Calculated properties

r2SCAN+U+rVV10 run on TiVCl6 (P-31m, #162) finished: distance to the next valence band of its spin = 0.00 eV
r2SCAN+U+rVV10 run on Rb3MnBr5 (I4/mcm) finished: distance to the next valence band of its spin = 0.00 eV
r2SCAN+rVV10 run on RbTlBiBr6 (P312, #149) finished: distance to the next valence band of its spin = 0.99 eV
r2SCAN+rVV10 run on Na2SrOsCl8 (P2/m, #10) finished: distance to the next valence band of its spin = 0.45 eV
r2SCAN+rVV10 run on KUBr6 (C2/m, #12) finished: distance to the next valence band of its spin = 0.31 eV
r2SCAN+U+rVV10 run on Cd2MnI6 (P-31m, #162) finished: distance to the next valence band of its spin = 0.00 eV
r2SCAN+rVV10 run on Tl3NpSb2Se6 (C2/m, #12) finished: distance to the next valence band of its spin = 0.19 eV
r2SCAN+U run on nickel metasilicate (C2/c, #15) finished: distance to the next valence band of its spin = 0.17 eV
DFT (r2SCAN) run on AlCm3S6 (Cmc2_1, #36) finished: distance to the next valence band of its spin = 0.00 eV
r2SCAN+U run on Rb3Ce(PO4)2 (P-3m1, #164) finished: distance to the next valence band of its spin = 2.32 eV, distance to the valence top of the other spin = 2.33 eV
DFT (r2SCAN) run on Dy3NiAlS7 (P6_3, #173) finished: distance to the next valence band of its spin = 0.00 eV
r2SCAN+U run on Ce2Th3O9 (I-4m2, #119) finished: distance to the next valence band of its spin = 0.12 eV, distance to the valence top of the other spin = 2.74 eV
DFT (r2SCAN) run on CsLi6IrO6 (R-3m, #166) finished: distance to the next valence band of its spin = 0.32 eV
DFT (r2SCAN) run on NaCu2(SO4)2(OH)·H2O (Cm) finished: distance to the next valence band of its spin = 0.28 eV
r2SCAN+rVV10 run on Rb3CePu2Se6 (C2/m, #12) finished: distance to the next valence band of its spin = 0.39 eV, distance to the valence top of the other spin = 1.63 eV
r2SCAN+U+rVV10 run on Tl2Mn(SO4)2·6H2O (P21/c) finished: distance to the next valence band of its spin = 0.00 eV, distance to the valence top of the other spin = 1.22 eV
r2SCAN+rVV10 run on KNa2CeCl8 (P2/m, #10) finished: distance to the next valence band of its spin = 0.46 eV
r2SCAN+U run on Sr2LaUO6 (P21/c) finished: distance to the next valence band of its spin = 0.00 eV, distance to the valence top of the other spin = 1.32 eV
DFT (r2SCAN) run on Nd2GdAuO6 (P-1, #2) finished: distance to the next valence band of its spin = 0.11 eV
r2SCAN+U run on BaFe2(SeO3)4 (P2/c, #13) finished: distance to the next valence band of its spin = 0.00 eV
r2SCAN+rVV10 run on Rb2KNpCl6 (P2_1/c, #14) finished: distance to the next valence band of its spin = 0.00 eV
DFT (r2SCAN) run on Li2CeAlH8 (P-1) finished: distance to the next valence band of its spin = 0.97 eV, distance to the valence top of the other spin = 0.99 eV
r2SCAN+rVV10 run on Tl2NbBr4F2 (I4/mmm, #139) finished: distance to the next valence band of its spin = 1.47 eV
r2SCAN+U run on ZnMnSnO4 (P4122) finished: distance to the next valence band of its spin = 0.00 eV
r2SCAN+U run on CdMnV2O7 (C2, #5) finished: distance to the next valence band of its spin = 0.00 eV
r2SCAN+U run on Rb3V(PO4)2 (P-3m1, #164) finished: distance to the next valence band of its spin = 0.13 eV
r2SCAN+U+rVV10 run on CsTlWCl6 (P312, #149) finished: distance to the next valence band of its spin = 0.34 eV
r2SCAN+rVV10 run on CsKPaBr6 (P-31c) finished: distance to the next valence band of its spin = 0.00 eV, distance to the valence top of the other spin = 2.44 eV
r2SCAN+U run on FeTe2O5 (Pna2_1, #33) finished: distance to the next valence band of its spin = 0.00 eV
r2SCAN+U run on K2NiF4-type potassium tetrafluoromanganate(II) finished: distance to the next valence band of its spin = 0.16 eV
DFT (r2SCAN) run on PbAlRuO6 (P-31c) finished: distance to the next valence band of its spin = 0.00 eV
r2SCAN+U run on Cs2CeFe2O6 (R-3m) finished: distance to the next valence band of its spin = 0.02 eV